Simulation summary

DFT (r2SCAN) predicts that Ti2ZrHfP2 (I4mm) has a density of states within about 0.2 eV of the Fermi level of 0.442 states/eV per atom, a shear modulus (Hill average) of 94.14 GPa, a Young's modulus (Hill average) of 236.6 GPa, an elastic constant C11 of 249.5 GPa, an elastic constant C12 of 138.3 GPa and an elastic constant C13 of 91.50 GPa.
HSE06 with spin-orbit coupling gives HgAg2SiTe3Se (Cm) a spin splitting at the conduction edge in HSE06 of 13 meV, a linear coefficient of the conduction edge's spin splitting in HSE06 of 0.85 eV Å, a share of Rashba's pattern in the conduction edge's spins in HSE06 of 93 %, a share of the conduction edge's spins on one axis in HSE06 of 75 %, an overall share of the conduction edge's spins on one axis in HSE06 of 75 % and a valley splitting of the valence edge in HSE06 of 0.000 meV.